* α-Dy (101̄0) surface, outermost layer Dy, subsurface Dy: r²SCAN outer atoms move out from slab middle (Dy) -0.08 Å